Computed values

## AgZnAsO$_{4}$ (I$\bar{4}$, No. 82)
r²SCAN results
lowest ω$_{opt}$(Γ) (< 0 if imaginary): 54.00 cm^-1